First-principles data

- FeSi₂O₆ (space group C2/c, no. 15): r²SCAN+U+rVV10 electrons per atom (filled shells, Fe 3d) 5.6, band centre from the valence band top (filled shells, Fe 3d) -5.22 eV, electrons per atom (filled shells, Si 3p) 0.9, band centre from the valence band top (filled shells, Si 3p) -4.73 eV, electrons per atom (filled shells, O 2p) 5.1, band centre from the valence band top (filled shells, O 2p) -2.84 eV
- PtNb₂Ti (space group P4₂/mmc, no. 131): r2SCAN electrons per atom (filled shells, Ti 3d) 2.8, band centre from the Fermi level (filled shells, Ti 3d) -1.50 eV, electrons per atom (filled shells, Nb 4d) 4.3, band centre from the Fermi level (filled shells, Nb 4d) -2.34 eV, electrons per atom (filled shells, Pt 5d) 8.7, band centre from the Fermi level (filled shells, Pt 5d) -4.39 eV
- BiSnTi (space group Fddd, no. 70): r2SCAN electrons per atom (filled shells, Bi 6s) 1.8, band centre from the Fermi level (filled shells, Bi 6s) -11.03 eV, electrons per atom (filled shells, Bi 6p) 3.3, band centre from the Fermi level (filled shells, Bi 6p) -2.92 eV
- EuFrSb (space group P4/nmm, no. 129): r²SCAN+rVV10 electrons per atom (filled shells, Eu 5d) 1.4, electrons per atom (filled shells, Eu 4f) 6.9, band centre from the valence band top (filled shells, Eu 4f) -0.10 eV, electrons per atom (filled shells, Sb 5s) 1.6, band centre from the valence band top (filled shells, Sb 5s) -8.58 eV, electrons per atom (filled shells, Sb 5p) 4.2
- SnZrK₂Te₄ (space group P2/m, no. 10): r²SCAN+rVV10 electrons per atom (filled shells, K 3p) 6.0, band centre from the Fermi level (filled shells, K 3p) -14.84 eV, electrons per atom (filled shells, Zr 4d) 2.7, band centre from the Fermi level (filled shells, Zr 4d) -2.96 eV, electrons per atom (filled shells, Sn 5s) 1.9, band centre from the Fermi level (filled shells, Sn 5s) -6.06 eV
- C₆H₆BrClKNO₃S (space group P2₁/c, no. 14): r²SCAN+rVV10 electrons per atom (filled shells, Br 4p) 4.9, band centre from the valence band top (filled shells, Br 4p) -2.22 eV, electrons per atom (filled shells, Cl 3p) 5.1, band centre from the valence band top (filled shells, Cl 3p) -3.22 eV
- CsPuO2(CO3) (space group P63/mmc): r²SCAN+U electrons per atom (filled shells, C 2p) 1.4, band centre from the valence band top (filled shells, C 2p) -6.69 eV, electrons per atom (filled shells, O 2p) 4.5, band centre from the valence band top (filled shells, O 2p) -3.42 eV
- K3Al2(PO4)3 (space group Pna21): r2SCAN electrons per atom (filled shells, K 3p) 6.0, band centre from the valence band top (filled shells, K 3p) -11.26 eV, electrons per atom (filled shells, Al 3p) 0.7, band centre from the valence band top (filled shells, Al 3p) -5.15 eV, electrons per atom (filled shells, P 3p) 1.1, band centre from the valence band top (filled shells, P 3p) -5.29 eV
- BiNa₂Cs (space group Pmmn, no. 59): r²SCAN+rVV10 electrons per atom (filled shells, Cs 5p) 6.0, band centre from the valence band top (filled shells, Cs 5p) -9.66 eV, electrons per atom (filled shells, Bi 6s) 1.8, band centre from the valence band top (filled shells, Bi 6s) -9.30 eV, electrons per atom (filled shells, Bi 6p) 4.7, band centre from the valence band top (filled shells, Bi 6p) -0.68 eV
- SnPdHo (space group P6̄2m, no. 189): r2SCAN electrons per atom (filled shells, Sn 5p) 2.9, band centre from the Fermi level (filled shells, Sn 5p) -2.89 eV
- Ti₃InS₆ (space group R3̄, no. 148): r2SCAN electrons per atom (filled shells, In 5s) 1.9, band centre from the Fermi level (filled shells, In 5s) -3.36 eV, electrons per atom (filled shells, In 5p) 0.9, electrons per atom (filled shells, Ti 3d) 2.7, band centre from the Fermi level (filled shells, Ti 3d) -3.55 eV, electrons per atom (filled shells, S 3p) 4.6
- MnYKS₃ (space group Cmcm, no. 63): r²SCAN+rVV10 electrons per atom (filled shells, K 3p) 6.0, band centre from the valence band top (filled shells, K 3p) -13.34 eV, electrons per atom (filled shells, Y 4d) 1.8, electrons per atom (filled shells, Mn 3d) 5.4, band centre from the valence band top (filled shells, Mn 3d) -2.44 eV, electrons per atom (filled shells, S 3p) 4.9